{"compound": "PbTiSe3", "space_group": "P4mm", "method": "HSE", "computed smallest direct gap [eV]": 0.782}
{"compound": "Pb2LaTaO6", "space_group": "R-3, #148", "method": "CAM-B3LYP", "frequency of the lowest Γ-point optical mode (negative values denote imaginary frequencies) [cm⁻¹]": 17.71}